Calculated properties

Q: What does r2SCAN+U give for BiFe(BO3)2 (R-3) (at 600 K)?
A: The lattice thermal conductivity along the a axis is 2.9 W/(m·K), the b-direction phonon thermal conductivity k_ph is 2.9 W/(m·K) and the κ_L along c is 2.3 W/(m·K).

Task: estimate the DFT (r2SCAN) result for the Hf-Fe-Rh-Al compound HfFeRhAl (#216) (at a temperature of 600 K).
Answer: lattice component of thermal conductivity (κ_l) 8.9 W/(m·K), lattice contribution to thermal conductivity in the isotopically pure limit 9.0 W/(m·K), lattice thermal conductivity including grain-boundary scattering (100 nm grains) 5.5 W/(m·K), thermal diffusivity of the lattice 3.2 mm²/s, volumetric heat capacity at constant volume 2.81 MJ/(m³ K) and specific-heat-weighted anharmonic phonon linewidth in percent of frequency 1.0

Task: estimate the DFT (r2SCAN) result for tristrontium magnesium disilicate (#15) (at a temperature of 600 K).
Answer: lattice component of thermal conductivity (κ_l) 1.4 W/(m·K), lattice contribution to thermal conductivity in the isotopically pure limit 1.4 W/(m·K), lattice thermal conductivity including grain-boundary scattering (100 nm grains) 1.3 W/(m·K), thermal diffusivity of the lattice 0.47 mm²/s, volumetric heat capacity at constant volume 2.93 MJ/(m³ K) and specific-heat-weighted anharmonic phonon linewidth in percent of frequency 7.6

Task: estimate the r2SCAN+rVV10 result for Ge₂SeS (#26) (at a temperature of 600 K).
Answer: lattice thermal conductivity along the a axis 4.4 W/(m·K), b-direction phonon thermal conductivity k_ph 1.6 W/(m·K) and κ_L along c 0.80 W/(m·K)